Computed values

1. Cd3HgTe2Se2 (space group Pmn21): r²SCAN+rVV10 volume of the conventional unit cell 504.0 Å³, number of formula units Z 2
2. Au3CuPd4 (space group I4/mmm): r2SCAN volume of the conventional unit cell (16 atoms) 247.8 Å³
3. Ga3PAsSb (space group Cm): PBE volume of the conventional unit cell 294.9 Å³, number of formula units Z 2
4. W2Ti3N6 (space group Cmmm): r2SCAN volume of the conventional unit cell (Z = 2) 223.7 Å³, volume per atom 10.17 Å³